{"compound": "CrGe₂F₆", "space_group": "P1̄, #2", "system": "atomically thin sheet, 2 layers", "method": "BEEF-vdW", "cleavage energy [J/m^2]": 0.1}
{"compound": "Tl₂O (thallium(I) oxide)", "space_group": "R3̄m, #166", "system": "atomically thin sheet, 2 layers", "method": "PET-MAD-S 1.6+D3(BJ) (machine-learned potential)", "cleavage energy [J/m^2]": 0.4}
{"compound": "ZrS₂I₂", "space_group": "P1̄, #2", "system": "atomically thin sheet, 3 layers", "method": "rVV10", "cleavage energy [J/m^2]": 0.3}
{"compound": "Pt₃SSe₂Te₃", "space_group": "Cm, #8", "system": "atomically thin sheet, 2 layers", "method": "rVV10", "cleavage energy [J/m^2]": 0.7}
{"compound": "TiS2", "space_group": "C2/m", "system": "sheet, 4 layers", "method": "r2SCAN+D3(BJ)", "cleavage energy [J/m^2]": 0.5}
{"compound": "NaTaOCl₄", "space_group": "C2/m, #12", "system": "atomically thin sheet, 1 layer", "method": "MACE-MPA-0+D3(BJ) (machine-learned potential)", "cleavage energy [J/m^2]": 0.2}
{"compound": "In₂TeSe", "space_group": "Cm, #8", "system": "atomically thin sheet, 2 layers", "method": "r2SCAN+D3(BJ)", "cleavage energy [J/m^2]": 0.4}
{"compound": "AgC₂S₂O₆F₆ (silver(II) triflate)", "space_group": "P1̄, #2", "system": "atomically thin sheet, 2 layers", "method": "rVV10", "cleavage energy [J/m^2]": 0.2}